Calculated properties

At the r²SCAN level, TaReO6 in P1, triclinic shows a net moment per formula unit of 0.00 μB.
According to r2SCAN+D4, RaHg2Te3 in Cmcm has a magnetic moment of 0.00 μB/formula unit.
At the HSE06 level, Fe3Ir in R-3m, rhombohedral shows a magnetic moment per formula unit of 9.78 μB.
According to HSE06, PbCd16Zn15Se32 in I-4m2, tetragonal has a total spin moment of 0.00 μB per formula unit.
At the r²SCAN level, RuP3O9 in C2/c, monoclinic shows a magnetic moment per formula unit of 0.00 μB.
According to r2SCAN+rVV10, Sc3Se4 in C2/m has a magnetic moment of 0.00 μB per formula unit.
According to PBEsol, BaNiSe2O8 in R-3, rhombohedral has a total spin moment per formula unit of 2.00 μB.
According to r2SCAN+U, Co4O(PO4)2Cl in Cc, monoclinic has a magnetic moment of 0.00 μB per formula unit.
At the PBEsol level, BiFe2F9 in P321, trigonal (remark: not the ground state) shows a total magnetic moment of 10.00 μB per formula unit.
At the B3LYP level, MnNi2O6 in P-31m, trigonal shows a magnetic moment of 3.00 μB/formula unit.
At the r²SCAN level, La3NbSn5 in P63/mcm, hexagonal shows a total magnetic moment of 0.00 μB per formula unit.
According to r²SCAN, NaAgSiF6 in Pna21, orthorhombic has a magnetic moment per formula unit of 0.00 μB.